First-principles data

crystal; space group; case; theory; result
Na2SrGeI6; R3, #146; -; r2SCAN+rVV10; "closest Ge–I contact distance 3.02 angstrom; closest Na–I contact distance 3.10 angstrom; closest Sr–I contact distance 3.24 angstrom"
In6GaAlN8; P3m1, #156; -; rSCAN; theoretical E_gap 0.69 eV
NiPd3Cu2; P-3m1, #164; -; DFT (PBEsol); volume 12.9 A^3/atom
MgCdPb2N4; I-4, #82; -; HSEsol+SOC; theoretical E_gap 0.17 eV
Ba2MgIn7; P-4m2, #115; (001)-oriented surface, outermost layer a half-occupied layer of Ba, subsurface In; r2SCAN meta-GGA; workfunction 2.45 eV
Pb2Ti3O8; C2/m, #12; titanium vacancy defect, site 4h at 0 0.26 0.5; HSE06 hybrid DFT; "transition level ε(2+/+) measured from the VBM 0.16 eV; transition level ε(2+/+) measured down from the CBM 2.65 eV; transition level ε(2−/4−) measured from the VBM 0.56 eV; transition level ε(2−/4−) measured down from the CBM 2.26 eV"
YNb2Co9; R-3m, #166; -; r2SCAN meta-GGA; density of states at the Fermi energy 1.14 per eV per atom
AgCuHgSnS4; I-4, #82; -; DFT (PBEsol); formation energy per atom -0.30 eV atom⁻¹